First-principles data

- monoclinic Fe3Pt in P2/m: MEAM (force field) unit cell volume 50.39 Å³, number of atoms in the cell 4, volume per atom 12.60 Å³